r²SCAN predicts that BaMg3Pt2 (space group C2/m) has a DOS(EF) of 0.32 per eV per atom.
r2SCAN+rVV10 gives the neodymium oxyselenide (0001)/strontium uranate (01-12) interface a work of separation of 1.73 J m-2, a shortest film–substrate distance of 2.36 Å and an interface dipole potential step ΔV of -0.151 eV.